UWO6 (R-3)
functional: r2SCAN+U
calculated least direct gap: 2.13 eV

ordered In1.5Ga0.5O3 (Ia-3), In_Ga center, in the growth that favours it most
functional: r2SCAN with HSE06 band edges
remark: Its formation energy is below zero at every Fermi level, so either the crystal takes up this defect in bulk, or a competing phase that would limit it isn't listed
formation energy with Fermi level in mid gap: -0.27 eV